Y5Al2Sn (I4/mcm) was studied in r2SCAN, where its volume scaling exponent of the magnetic moment equals 1.31 and its modulus of hydrostatic compression equals 56.7 GPa.
Within r2SCAN, GdB12 (gadolinium dodecaboride) (Fm-3m) is found to have a volume scaling exponent of the magnetic moment of 0.01 and a modulus of hydrostatic compression of 221 GPa.
Within r2SCAN, EuZnSi (P63/mmc) is found to have a volume scaling exponent of the magnetic moment of 0.02 and a modulus of hydrostatic compression of 57.2 GPa.
Within r2SCAN, LuCo3B2 (P6/mmm) is found to have a volume scaling exponent of the magnetic moment of 3.19 and a modulus of hydrostatic compression of 220 GPa.
Within r2SCAN, La4Mg3Fe (P4/mmm) is found to have a volume scaling exponent of the magnetic moment of 0.43 and a modulus of hydrostatic compression of 35.4 GPa.
TiMn2Rh3 (P4/mmm) was studied in r2SCAN, where its volume scaling exponent of the magnetic moment equals 0.29 and its modulus of hydrostatic compression equals 184 GPa.
V5MoAl2 (I4/mmm) was studied in r2SCAN, where its volume scaling exponent of the magnetic moment equals 3.01 and its modulus of hydrostatic compression equals 154 GPa.
Within r2SCAN, TaMnSi2 (Immm) is found to have a volume scaling exponent of the magnetic moment of 3.45 and a modulus of hydrostatic compression of 194 GPa.